Calculated properties

Q: What does r2SCAN give for tetragonal Ti3Co4In (P4/mmm)?
A: The magnetisation μ_0M is 0.32 T and the spin polarization at the Fermi level is 96 %.

Task: estimate the evGW@r²SCAN result for SnSi5N8 (Pm) (+6.75% shear strain between [010] and [001]).
Answer: computed minimum direct band gap 5.612 eV and median of the energy distribution of optical transitions 11.96 eV

Task: estimate the r2SCAN result for tetragonal HfCrGe (I4/mmm).
Answer: average Bader volume per Hf atom 15.4 Å³, average Bader volume per Cr atom 13.1 Å³ and average Bader volume per Ge atom 21.9 Å³

Q: What does HSE06 give for a neutral platinum monovacancy (VPt) in tetragonal La2PtZn3Ga4 (P-4m2) (40-atom cell)?
A: The D(E) averaged from about 0.4 eV below to about 0.4 eV above E_F is 0.348 states/eV per atom.

Task: estimate the r2SCAN result for orthorhombic Y2Au3Al4Si2 (Cmmm).
Answer: B_0 113 GPa

Q: What does r²SCAN+U shifted to the HSE06 gap give for monoclinic AgCo(SeO4)2 (C2/m)?
A: The n(589 nm) nearly ⊥ ab is 1.35, the n (E ∥ b, λ = 589 nm) is 1.86 and the RI at 589 nm (vibration direction 5° from a) is 2.26.

Task: estimate the HSE06 result for orthorhombic TlCaHfF7 (Cmcm).
Answer: computed smallest direct band-gap energy E_g,dir 6.77 eV, computed fundamental gap including spin–orbit effects 6.41 eV and computed direct band gap with SOC 6.48 eV

Q: What does r²SCAN+rVV10 give for triclinic PtC10N2H8Br2Cl2 (P-1)?
A: The ⟨q_Bader⟩(N) is -1.26 e, the ⟨q_Bader⟩(H) is 0.12 e, the ⟨q_Bader⟩(Pt) is 0.75 e, the ⟨q_Bader⟩(C) is 0.19 e, the ⟨q_Bader⟩(Br) is -0.03 e and the ⟨q_Bader⟩(Cl) is -0.53 e.

Task: estimate the r²SCAN+rVV10 with HSE06 band edges result for a cerium substitutional on cadmium (CeCd) in tetragonal ordered Mg0.5Cd0.25Zn0.25Se (I-42m) (in the growth that favours it most) (remark: further charges may be stable).
Answer: formation energy (charge +2, Fermi level at VBM) -0.06 eV and formation energy (charge +1, Fermi level at VBM) -0.24 eV

Task: estimate the r2SCAN result for rhombohedral Co3VSe4 (R3m).
Answer: magnetic moment 0.00 μB per atom

Task: estimate the PBEsol result for tetragonal WCuAl2 (P4/mmm).
Answer: V/N 13.9 Å3/atom

Q: What does CCSD(T) embedded in RPA+ give for B_i diffusion in β-silicon nitride (q = -1) (remark: this method missed its lab check)?
A: The barrier height for migration in the [0 0 1] direction is 0.95 eV.

Q: What does r2SCAN give for tetragonal DyOs2Si2 (I4/mmm)?
A: The ⟨q_Bader⟩(Dy) is 1.71 e, the ⟨q_Bader⟩(Os) is -1.54 e and the ⟨q_Bader⟩(Si) is 0.69 e.

Task: estimate the HSE06 with spin–orbit coupling result for holes in ScAs3O9 (Cc) (remark: The holes are so heavy that they may hop rather than move in bands, which the calculation assumes).
Answer: Seebeck coefficient (1e+18 cm⁻³ doping, 300 K) 724 μV/K, Seebeck coefficient (1e+19 cm⁻³ doping, 300 K) 526 μV/K, Seebeck coefficient (1e+20 cm⁻³ doping, 300 K) 328 μV/K and Seebeck coefficient (1e+21 cm⁻³ doping, 300 K) 131 μV/K

Task: estimate the r2SCAN result for KPuF6 (P-31c).
Answer: V/N 19.9 Å3/atom

Q: What does r2SCAN give for trigonal Ba3SnNb2O9 (P-3m1)?
A: The dE_g/dP is -121 meV/GPa, the computed change in band gap per unit volumetric strain is 12.4 eV, the computed dE_g^dir/d ln V is 12.4 eV and the inverse volume compressibility is 103 GPa.